First-principles data

strontium zinc fluoride (Sr4Zn3F14) (P-62m, no. 189), hole-type charge carriers by HSE06+SOC (remark: The holes are so heavy that they may hop rather than move in bands, which the calculation assumes) → maximum PF/τ at 300 K 7.6 ×10¹⁰ W/(m K² s), maximum PF/τ at 600 K 9.4 ×10¹⁰ W/(m K² s), maximum PF/τ at 900 K 9.5 ×10¹⁰ W/(m K² s)
ScGe2Sb3Te8 (Cm, no. 8), two-dimensional (2D) nanosheet, 2 ML by rVV10 → cleavage energy 0.5 J m-2
Pb2Cd2S3Te (Pm, no. 6) by DFT-HSE06 (remark: without LO-TO splitting) → highest Γ-point phonon frequency 289 cm⁻¹
vanadium boride (V2B3) (Cmcm, no. 63) by DFT-r2SCAN → net magnetization 0.0 μ_B/atom
film of VIr3 (100) on Mo3B2 (100) by r2SCAN+rVV10 → interfacial work of separation 5.82 J m-2, shortest interatomic distance across the interface 2.08 Å, contact potential difference 0.629 eV
intermetallic Ni8Sn (I4/mmm, no. 139) by DFT-r2SCAN → maximum on-site magnetic moment 0.66 μB, saturation magnetization 0.47 T, magnitude of the spin polarization at the Fermi level 60 %, E(lowest non-FM order) − E(FM) 26 meV per magnetic atom
intermetallic SrLaMg6 (Amm2, no. 38) by DFT-r2SCAN → hyperbolic bandwidth 0.00 eV, average imaginary part of the interband relative permittivity (800–2500 nm) 41
ScHfAs2 (I41/amd) by DFT-r2SCAN → absorption cross section per unit volume of a small sphere in water from 400 to 700 nm 12 μm²/μm³, absorption cross section per unit volume of a small sphere in water from 700 to 1350 nm 13 μm²/μm³
BaAg3Sn (Fmm2) by SevenNet-0 (machine-learned potential) (remark: doubtful: it relaxed to a cell whose proportions differ from the given one's by over 8%) → cell volume per atom 27 Å³ per atom
C26H22N4O2 (P-1) by r2SCAN+rVV10 → modulus of elasticity in shear 5.1 GPa, tensile modulus 13.6 GPa, Poisson coefficient 0.33, density ρ 1.41 g/cm³, incompressibility K 11.9 GPa, universal elastic anisotropy (AU) 6.1
HgZn4SSe4 (R3m, no. 160), Se-site As (As_Se) (site 1 of 4), 1/12 substitution by DFT-HSE06 → calculated energy of the lowest unoccupied state relative to the highest occupied state 0.000 eV
lithium zinc phosphide (Li4ZnP2) (Cc, no. 9) by r2SCAN+rVV10 → bulk modulus B0 53 GPa
CsKMgBr2Cl2 (Pmc2_1, no. 26) by DFT-r2SCAN → net magnetization 0.0 μ_B/atom
cerium tin sulfide (CeSn2S4) (Cmcm, no. 63) by DFT-r2SCAN → magnitude of the Ce spin magnetic moment with spin-orbit coupling 0.84 μB
RbBBr3 (Pnnm, no. 58) by DFT-HSE06 → calculated Eg^dir 5.42 eV, calculated band-gap energy (incl. SOC) 5.23 eV
Zr3GeO8 (001) covered by RuAl (110) by r2SCAN+rVV10 with HSE06 band edges (remark: this method failed a lab check: a barrier's change between two metals on one substrate) → electron barrier height 1.90 eV, hole barrier height 3.82 eV